DFT results

HSE06 gives rhombohedral Pb3Sn2Se2Te3 (space group R3m) (under uniaxial strain of -2.4% in the [1-100] direction, other dimensions fixed) a calculated band gap of 0.28 eV.
HSE06 gives orthorhombic PtNbSe5 (space group Cmcm) a calculated band gap of 0.00 eV.